Computed values

1. LaMnN2 [Pmmn]: r2SCAN density 6.86 g/cm³, energy above competing phases -43 meV/atom, cohesive energy 5.33 eV/atom